Computed values

YBCO-124 (Ba2YCu4O8) was studied in RPBE, where its magnetic moment equals 0.00 μB/formula unit. Within r2SCAN+U, NbO<sub>5</sub>U [P222<sub>1</sub>, #17] is found to have a total magnetic moment per formula unit of 0.00 μB. La<sub>4</sub>O<sub>12</sub>Ti<sub>3</sub> [R-3, #148] was studied in PBEsol, where its total magnetic moment per formula unit equals 0.00 Bohr magnetons. Ag3NpCl7 [Cm] was studied in r2SCAN+rVV10, where its total magnetic moment equals 3.00 μB/formula unit. Within r2SCAN, V<sub>4</sub>W [R-3m, #166] is found to have a net magnetic moment of 0.00 μB/formula unit. Within r2SCAN, AmAsS [P4/nmm, #129] is found to have a total magnetic moment per formula unit of 5.93 Bohr magnetons. LiScSe<sub>2</sub> [P4/mmm, #123] was studied in r2SCAN, where its net magnetic moment equals 0.00 μB/formula unit. Cd<sub>2</sub>HgSe<sub>3</sub> [Cc, #9] was studied in r2SCAN+rVV10, where its magnetic moment equals 0.00 μB per formula unit. B<sub>2</sub>CoO<sub>6</sub>Sc [R-3, #148] was studied in r2SCAN+rVV10, where its magnetic moment per formula unit equals 0.00 μB. Within r2SCAN, K<sub>2</sub>O<sub>3</sub>Pu [C2/m, #12] is found to have a magnetic moment of 4.00 μB/formula unit. Cd<sub>2</sub>MgS<sub>3</sub> [P-3m1, #164] was studied in r2SCAN+rVV10, where its net magnetic moment equals 0.00 μB/formula unit. Within HSE06, AuBa<sub>4</sub>Co<sub>2</sub>Zn [P-6m2, #187] (remark: another spin order may be lower) is found to have a magnetic moment per formula unit of 3.62 μB.